First-principles data

| crystal | space group | system | method | remark | result |
|---|---|---|---|---|---|
| Ba₂HfSe₂S₂ | #139 | Nb dopant on a Hf site | r2SCAN+rVV10 with HSE06 band edges | further charges may be stable | unpaired electrons (charge +1) 0.00; unpaired electrons (charge 0) 1 |
| Sr₃InRhO₆ | #167 | N dopant on an O site | r2SCAN with HSE06 band edges | - | unpaired electrons (charge 0) 1; unpaired electrons (charge -1) 0.00 |